| Crystal | Symmetry | Functional | Result |
|---|---|---|---|
| CuErS2 | #62 | DFT (r2SCAN) | isochoric heat capacity (50 K) 32.0 J/(mol K); isochoric heat capacity (100 K) 60.4 J/(mol K); isochoric heat capacity (200 K) 85.2 J/(mol K); isochoric heat capacity (298 K) 92.4 J/(mol K); isochoric heat capacity (600 K) 98.0 J/(mol K); isochoric heat capacity (1000 K) 99.2 J/(mol K) |
| Co8Nb2TaW | #156 | PBEsol+DMFT | electronic heat capacity coefficient γ 58.44 mJ/(mol K²) |
| Co3Ni8 | #12 | PBEsol+DMFT | electronic heat capacity coefficient γ 208.9 mJ/(mol K²) |
| In3Sc5Zn | #193 | DFT (r2SCAN) | energy above hull 9 meV/atom; cohesive energy 3.69 eV/atom; states at Fermi level 0.78 per eV per atom; unenhanced Sommerfeld coefficient 16.47 mJ/(mol K²); density 5.26 g/cm³ |
| AgPd | #59 | DFT (r2SCAN) | lowest optical phonon at the zone centre (negative if imaginary) 70.64 cm⁻¹; mean linear thermal expansion coefficient at 300 K 14.38 10⁻⁶/K; mean Grüneisen parameter at 300 K 2.398; heat capacity at constant pressure at 300 K 50.48 J/(mol K); entropy at 298.15 K 78.46 J/(mol K) |
| NiCu | P-3m1 | DFT (r2SCAN) | energy above hull 44 meV/atom; cohesive energy 4.23 eV/atom; states at Fermi level 0.88 per eV per atom; unenhanced Sommerfeld coefficient 4.16 mJ/(mol K²); density 9.25 g/cm³ |
| Sr2MnAlO5 | Ima2 | r2SCAN+U | vibrational entropy (50 K) 11.7 J/(mol K); vibrational entropy (100 K) 45.9 J/(mol K); vibrational entropy (200 K) 122.4 J/(mol K); vibrational entropy (298 K) 185.4 J/(mol K); vibrational entropy (600 K) 321.3 J/(mol K); vibrational entropy (1000 K) 431.1 J/(mol K) |
| Cr3Ir | #71 | PBEsol+DMFT | electronic heat capacity coefficient γ 13.724 mJ/(mol K²) |